{"formula": "Ag5 Al1 Sc6", "sg": "Cmmm", "xc": "DFT-r2SCAN", "bandwidth of hyperbolic dispersion [eV]": 0.00, "interband ε_2 averaged over 800–2500 nm": 23}